Simulation summary

Crystal & Symmetry & Functional & Result \\
\hline
RbSiH3 & P21/m & r2SCAN & volume of the unit cell (10 atoms) 183.1 Å³ \\
tetragonal ZrIr2Cu & P4/mmm & r²SCAN+rVV10 & cell volume V 59.55 Å³; number of formula units Z 1 \\